Q: What does DFT-PBE give for A-site-ordered perovskite CaCu3V4O12?
A: The cell volume V (40 atoms) is 392.0 Å³.

Q: What does r2SCAN+D3(BJ) give for CdCl2 (space group R-3m, No. 166)?
A: The cell volume V (hexagonal axes) is 222.1 Å³ and the number of formula units Z is 3.

Task: estimate the DFT (r2SCAN) result for TiFeSi (space group P-62m, No. 189).
Answer: cell volume V (Z = 3) 118.6 Å³ and volume per atom 13.18 Å³

Task: estimate the DFT (r2SCAN) result for Sr3SnO4 (space group Pmn21, No. 31).
Answer: cell volume V 275.2 Å³ and number of atoms in the cell 16

Q: What does PET-OMAD-S (machine-learned potential) give for KNaPb7 (space group P3m1, No. 156) (remark: doubtful: it relaxed to a cell whose proportions differ from the given one's by over 8%)?
A: The cell volume V (9 atoms) is 306.2 Å³.

Task: estimate the vdW-DF3-opt2 result for Ba2Zn (space group I4/mmm, No. 139).
Answer: cell volume V (6 atoms) 246.1 Å³ and volume per atom 41.01 Å³

Task: estimate the DFT (r2SCAN) result for BaCu2GeS4 (space group P3121, No. 152).
Answer: cell volume V 519.0 Å³, number of formula units Z 3 and volume per atom 21.63 Å³

Task: estimate the DFT (LDA) result for half-Heusler HfRhAs.
Answer: cell volume V (Z = 4) 213.3 Å³

Task: estimate the DFT-PBE result for GdRh2GeSi (space group I4mm, No. 107).
Answer: cell volume V (10 atoms) 173.0 Å³

Task: estimate the hybrid DFT (HSE06) result for LiAlO2 (space group I-42d, No. 122).
Answer: cell volume V (Z = 4) 161.1 Å³ and volume per atom 10.07 Å³

Task: estimate the r2SCAN-L result for MgTi5 (space group P-6m2, No. 187).
Answer: cell volume V (6 atoms) 107.4 Å³

Q: What does DFT (r2SCAN) give for ZrNiSi (space group P-62m, No. 189)?
A: The cell volume V is 133.9 Å³, the number of formula units Z is 3 and the volume per atom is 14.88 Å³.

Task: estimate the r2SCAN+U result for NpWO6 (space group P4, No. 75).
Answer: cell volume V (8 atoms) 122.2 Å³

Q: What does DFT (LDA) give for ScGa2N3 (space group P3m1, No. 156)?
A: The cell volume V (Z = 1) is 72.07 Å³ and the volume per atom is 12.01 Å³.

Task: estimate the DFT-PBE result for Cs2PtBi2 (space group Cmcm, No. 63).
Answer: cell volume V 869.8 Å³ and number of formula units Z 4

Task: estimate the r2SCAN+U result for Sr2VTcO6 (space group I4/m).
Answer: cell volume V (20 atoms) 238.6 Å³

Task: estimate the DFT (r2SCAN) result for AgBr (space group Cmcm, No. 63).
Answer: cell volume V (Z = 4) 185.7 Å³

Q: What does hybrid DFT (HSE06) give for Mn3TaO8 (space group C2/m)?
A: The cell volume V (Z = 2) is 243.1 Å³.

Task: estimate the DFT (r2SCAN) result for KHgAsO4 (space group Fdd2, No. 43).
Answer: cell volume V (Z = 8) 851.2 Å³

Task: estimate the DFT (LDA) result for Ca2BN2Cl (space group R-3m, No. 166).
Answer: cell volume V (hexagonal axes) 297.0 Å³ and number of formula units Z 3

Q: What does r2SCAN+rVV10 give for VTe3 (space group Cmcm)?
A: The cell volume V is 403.5 Å³, the number of formula units Z is 4 and the volume per atom is 25.22 Å³.

Q: What does PET-OMAD-S (machine-learned potential) give for Nb2CN (space group Imm2, No. 44)?
A: The cell volume V is 170.8 Å³ and the number of atoms in the cell is 16.

Task: estimate the rev-vdW-DF2 result for PbZnSe2 (space group R-3m, No. 166).
Answer: cell volume V (hexagonal axes) 673.2 Å³, number of formula units Z 6 and volume per atom 28.05 Å³

Task: estimate the DFT-PBEsol result for Pt4Pb (space group I4/m, No. 87).
Answer: cell volume V (Z = 2) 165.3 Å³

Q: What does r2SCAN+rVV10 give for CsScTeSe (space group P63mc)?
A: The cell volume V is 255.8 Å³ and the number of atoms in the cell is 8.

Q: What does DFT (r2SCAN) give for La2MgGeO6 (space group Fm-3m, No. 225)?
A: The cell volume V is 462.8 Å³ and the number of atoms in the cell is 40.

Task: estimate the DFT (r2SCAN) result for Ti2TaGe2 (space group P4/mbm, No. 127).
Answer: cell volume V (Z = 2) 160.0 Å³ and volume per atom 16.00 Å³

Task: estimate the DFT-PBE result for Ag5SbS4 (space group Cmc21, No. 36).
Answer: cell volume V (40 atoms) 893.2 Å³

Q: What does DFT-PBEsol give for LaNi2Pt2Ga6 (space group Amm2, No. 38)?
A: The cell volume V (22 atoms) is 349.0 Å³.

Task: estimate the r2SCAN+rVV10 result for CsCeTe4 (space group P4/nbm, No. 125).
Answer: cell volume V 462.1 Å³ and number of formula units Z 2

Q: What does DFT-PBE give for Rb2Pt3S4 (space group Fmmm, No. 69)?
A: The cell volume V (36 atoms) is 957.6 Å³ and the volume per atom is 26.60 Å³.

Task: estimate the DFT-PBEsol result for Cd4SnS5 (space group I4/mmm, No. 139).
Answer: cell volume V 409.7 Å³, number of formula units Z 2 and volume per atom 20.49 Å³